Calculated properties

With r2SCAN, we obtain for Co2 Fe4 Ni3 Pd1 (space group No. 38) a DOS within ~0.2 eV of E_F of 0.668 states/eV per atom, a spin polarisation in the vicinity of the Fermi level of -61.28 % and a highest spin moment of any atom of 3.068 Bohr magnetons.